{"compound": "trigonal BiInTeO6", "space_group": "P-31c, No. 163", "method": "r2SCAN meta-GGA", "rms displacement at 298 K (Bi, c) [Å]": 0.076, "rms displacement at 298 K (Bi, perpendicular to c) [Å]": 0.082, "rms displacement at 298 K (In, c) [Å]": 0.097, "rms displacement at 298 K (In, perpendicular to c) [Å]": 0.064, "rms displacement at 298 K (Te, c) [Å]": 0.068, "rms displacement at 298 K (Te, perpendicular to c) [Å]": 0.057}
{"compound": "NbV3Cr4", "space_group": "P4/mmm", "method": "r2SCAN meta-GGA", "energy of formation [eV per atom]": 0.08}
{"compound": "orthorhombic AuSbP2F12", "space_group": "Cmce, No. 64", "system": "start: r²SCAN", "method": "GW (G0W0 from r2SCAN)", "calculated band gap [eV]": 7.84}
{"compound": "a-Hf–Si–O (16.7 at.% Hf, 16.7 at.% Si and 66.7 at.% O)", "system": "calcium dopant on a hafnium site (Ca_Hf), site-to-site average", "method": "r2SCAN meta-GGA", "remark": "the same calculation in HSE06 failed its lab check; a learned potential made the glass", "transition level above valence band (0/-1) [eV]": 1.03, "transition level above valence band (-1/-2) [eV]": 1.00, "transition level above valence band (0/-2) [eV]": 1.01}
{"compound": "rhombohedral LiLuS2", "space_group": "R-3m, No. 166", "system": "-3% isotropic strain within the (0001) plane", "method": "r2SCAN meta-GGA", "calculated band gap [eV]": 2.11}
{"compound": "BaCu5AgP2", "space_group": "P4/mmm", "system": "(100) surface, ending in BaCu2Ag over Cu3P2 and, on the other side, ending in Cu3P2 over BaCu2Ag", "method": "r2SCAN meta-GGA", "mean surface energy [J/m²]": 1.03, "mean tensile surface stress averaged over directions [N/m]": 0.7}
{"compound": "LaEuPt2Ge4", "space_group": "Amm2", "method": "r2SCAN meta-GGA", "states at Fermi level with spin-orbit coupling [per eV per atom]": 0.61}
{"compound": "cubic Ti3TaN4", "space_group": "Pm-3m, No. 221", "system": "neutral missing titanium atom (V_Ti), Ti-rich limit", "method": "r2SCAN meta-GGA", "defect formation energy [eV]": 2.04}
{"compound": "Ca2TiO4", "space_group": "Pnma", "system": "V on Ti's site", "method": "r2SCAN with HSE06 band edges", "emission width at 300 K (hole capture at charge 0) [eV]": 0.73}
{"compound": "orthorhombic TlAcMn2O6", "space_group": "Imm2, No. 44", "method": "r2SCAN+U", "magnetisation [T]": 0.74, "spin polarisation at Fermi level [%]": 38}
{"compound": "orthorhombic MgTiPt2", "space_group": "Pmmn, No. 59", "method": "r2SCAN meta-GGA", "net moment [μB per atom]": 0.00}
{"compound": "monoclinic AgAuV2O6", "space_group": "C2/c, No. 15", "method": "r2SCAN+U", "volume [Å³ per atom]": 14.9}
{"compound": "tetragonal CdBeTe2", "space_group": "I-42d, No. 122", "method": "r2SCAN+rVV10 with the gap of HSE06, with independent particles", "highest principal long-wave refractive index": 2.71, "energy of the single oscillator that stands for its dispersion [eV]": 5.2}
{"compound": "tetragonal Ca2MnIr4Si3", "space_group": "P-4m2, No. 115", "method": "r2SCAN meta-GGA", "sizes of spin moments (with spin-orbit coupling, Mn) [μB]": 3.49}
{"compound": "monoclinic Ca2CuWO6", "space_group": "P21/c, No. 14", "method": "r2SCAN meta-GGA", "remark": "elastically unstable", "density [g/cm³]": 6.07}
{"compound": "ZrTiPd2Cu2In2", "space_group": "P-4m2", "method": "HSE06 hybrid DFT", "volume [Å³ per atom]": 16.5}
{"compound": "YTlSnI6", "space_group": "P312", "method": "PET-OMat-S (machine-learned potential)", "bulk modulus [GPa]": 11}
{"compound": "monoclinic La2Bi4O9", "space_group": "C2, No. 5", "method": "r2SCAN meta-GGA", "spontaneous polarisation [μC/cm²]": 19.0, "switching barrier upper bound [meV/atom]": 6.2, "polar well depth upper bound [meV/atom]": 6.2, "ideal switching field upper bound [MV/cm]": 5.4, "non-polar reference's energy above the crystal [meV/atom]": 6.2}
{"compound": "orthorhombic calcium tetraborate (CaB4O7)", "space_group": "Pmn21, No. 31", "system": "temp. 600 K", "method": "r2SCAN meta-GGA", "lattice thermal conductivity (a) [W/(m K)]": 3.9, "lattice thermal conductivity (b) [W/(m K)]": 5.9, "lattice thermal conductivity (c) [W/(m K)]": 5.8}
{"compound": "orthorhombic LaGaAl2", "space_group": "Ama2, No. 40", "method": "r2SCAN meta-GGA", "unscreened plasma energy of free electrons [eV]": 3.56, "least unscreened plasma energy over polarisations [eV]": 2.68, "lowest plasmon [eV]": 13.35, "plasmonic quality −ε1/ε2 at 633 nm": 0.30, "sunlight absorbed by an opaque piece [%]": 38, "daylight through a 10 nm film [%]": 18}
{"compound": "TiC", "space_group": "P6/mmm", "system": "on the lattice of TiO", "method": "DFT (PBEsol)", "density of states within about 0.2 eV of the Fermi level [states/eV per atom]": 0.644, "Drude plasma energy (mean over directions) [eV]": 5.296, "Drude plasma energy (in the basal plane) [eV]": 4.510, "Drude plasma energy (along c) [eV]": 6.594, "resistivity times mean free path, ρλ (mean over directions) [10⁻¹⁶ Ω m²]": 8.021, "resistivity times mean free path, ρλ (in the basal plane) [10⁻¹⁶ Ω m²]": 11.11}
{"compound": "tetragonal Ba4CaF10", "space_group": "I4/m, No. 87", "method": "r2SCAN meta-GGA", "remark": "without LO-TO splitting", "top optical phonon [cm⁻¹]": 323}
{"compound": "rhombohedral Pt3Cu4", "space_group": "R3m, No. 160", "method": "optPBE-vdW", "calculated band gap [eV]": 0.00}
{"compound": "rhombohedral BiAlO3(11-20)/cubic Si(110)", "method": "r2SCAN+rVV10", "shortest distance across [Å]": 1.67}
{"compound": "monoclinic LaMnC2", "space_group": "Cc, No. 9", "method": "r2SCAN + spin-orbit coupling", "magnetic anisotropy constant [MJ/m³]": 0.24, "magnetic anisotropy energy [meV per magnetic atom]": 0.086, "magnetic anisotropy field [T]": 1.3, "magnetic hardness parameter": 1.18, "bound on the energy product [kJ/m³]": 43, "spin magnetisation [T]": 0.46}
{"compound": "triclinic C19H11NO2RuS", "space_group": "P-1, No. 2", "system": "99Ru Mössbauer parameters", "method": "r2SCAN+rVV10", "isomer shift against Ru metal (Ru) [mm/s]": -0.09, "quadrupole coupling (Ru) [mm/s]": -1.38, "field gradient Vzz (Ru) [×10²¹ V/m²]": -17.8, "field gradient's asymmetry (Ru)": 0.07}
{"compound": "monoclinic Sr2SiTe2Se2", "space_group": "P21/m, No. 11", "method": "HSE06 hybrid DFT", "calculated least direct gap [eV]": 1.98, "calculated band gap with spin-orbit coupling [eV]": 1.58, "calculated least direct gap with spin-orbit coupling [eV]": 1.89}
{"compound": "chalcopyrite CuInTe2(110) with a skutterudite CoSb3(110) overlayer", "method": "r2SCAN+rVV10 with HSE06 band edges", "valence offset (film less substrate) [eV]": 0.37}
{"compound": "hexagonal Tb2NiAs2", "space_group": "P63/mmc, No. 194", "method": "r2SCAN meta-GGA", "resistivity times mean free path along worst axis [×10⁻¹⁶ Ω m²]": 73.1}
{"compound": "rhombohedral Li3Mg5GeSb3", "space_group": "R3m, No. 160", "method": "r2SCAN shifted to the HSE06 gap", "calculated onset above band gap [eV]": 0.57, "onset of direct absorption at 10 per μm [eV]": 2.31, "direct absorption at 589 nm [per μm]": 5.1, "efficiency of an ideal solar cell 0.5 μm thick by direct absorption [%]": 16.9}
{"compound": "rhombohedral Sr2InRh3O8", "space_group": "R3m, No. 160", "method": "r2SCAN meta-GGA", "mean Bader charge (Sr) [e]": 1.61, "mean Bader charge (In) [e]": 1.89, "mean Bader charge (Rh) [e]": 1.30, "mean Bader charge (O) [e]": -1.12}
{"compound": "orthorhombic iron disulphide(110) surface", "system": "spin-paired calculation", "method": "r2SCAN meta-GGA", "remark": "may be polar", "surface energy [J/m²]": 1.46}